Simulation summary

| crystal | symmetry | functional | remark | total magnetic moment [μB/formula unit] |
|---|---|---|---|---|
| CdAlBiTe | Pmm2 | DFT-r2SCAN | - | 0.00 |
| PdCoPt4 | Pmmm, orthorhombic | GAM | another spin order may be lower | 4.29 |
| PbHfF8 | I-4m2, tetragonal | r2SCAN+rVV10 | - | 0.00 |
| BaPb3 | R-3m, rhombohedral | r2SCAN+rVV10 | - | 0.00 |
| Sr2Ga(PO4)(OH)4 | I-4, tetragonal | DFT-r2SCAN | - | 0.00 |
| Cu2Ni2TeO6 | C2/m | DFT-HSE06 | other calculations of this phase find no net moment | 3.96 |
| K2Ga7Sn | P-4m2 | r2SCAN+rVV10 | - | 0.00 |
| MnNiIn | P63/mmc, hexagonal | DFT-r2SCAN | - | 4.16 |
| KAg2PuCl6 | R-3 | r2SCAN+U | - | 5.0 |
| SrSc2Se4 | Pnma, orthorhombic | r2SCAN+rVV10 | - | 0.00 |
| KPd5 | P6/mmm | DFT-r2SCAN | - | 0.00 |
| B2 ScZn | Pm-3m | DFT-r2SCAN | - | 0.00 |
| CrSe | P63/mmc | DFT-r2SCAN | - | 4.0 |
| IrCo2PtAl4 | R-3m, rhombohedral | DFT-r2SCAN | another spin order may be lower | 1.88 |
| ScTi2O3 | P-62m, hexagonal | DFT-r2SCAN | - | 0.00 |
| chromium(III) sulfide (Cr2S3) | R-3c, rhombohedral | DFT-r2SCAN | - | 6.0 |
| In2Sn3Te4 | P-3m1, trigonal | DFT-r2SCAN | - | 0.00 |
| Co2PtPd | Pmmm, orthorhombic | DFT-PBE | another spin order may be lower | 4.50 |
| KBaSCl | R3m, rhombohedral | vdW-DF-cx | - | 0.00 |
| KSbO2 | C2/c | rev-vdW-DF2 | - | 0.00 |
| NaNi(SO4)F | C2/c | r2SCAN+U | - | 0.00 |
| CaTi4Rh5 | P4/mmm, tetragonal | DFT-r2SCAN | - | 0.00 |
| SrBeAsP | P21/m, monoclinic | DFT-r2SCAN | - | 0.00 |
| BaFeZnAs2 | P4/nmm, tetragonal | revTPSS | - | 0.00 |